DFT results

[r2SCAN meta-GGA] Pt3Pu2Si5 [Ibam]: total magnetic moment = 0.00 μB per formula unit
[r2SCAN meta-GGA] KLuF4 (potassium lutetium tetrafluoride) [I4_1/amd]: total magnetic moment = 0.00 μB per formula unit
[r2SCAN meta-GGA] FeNi2Tl [P4/nmm] (remark: the magnetic order is undecided): total magnetic moment = 3.87 μB per formula unit
[r2SCAN meta-GGA] AuNaS2 [P4/mbm]: total magnetic moment = 0.00 μB per formula unit
[r2SCAN+rVV10] Ba2Ge5O18Si3 [P-6]: total magnetic moment = 0.00 μB per formula unit
[r2SCAN meta-GGA] InRh2Zr [Fm-3m]: total magnetic moment = 0.42 μB per formula unit
[r2SCAN meta-GGA] CrGa3N3V5 [P3m1]: total magnetic moment = 0.00 μB per formula unit
[r2SCAN meta-GGA] Er4Ge6Ir7 [Im-3m] (remark: 4f moments left out): total magnetic moment = 0.00 μB per formula unit
[r2SCAN+rVV10] Hg5Os3Re2Ti6 [Pmmm]: total magnetic moment = 0.00 μB per formula unit
[r2SCAN+rVV10] MnTe10Ti5 [P-1]: total magnetic moment = 2.80 μB per formula unit
[r2SCAN meta-GGA] Y2WN4 [P21/c]: total magnetic moment = 0.00 μB per formula unit
[r2SCAN meta-GGA] ZrO2 [Pca21]: total magnetic moment = 0.00 μB per formula unit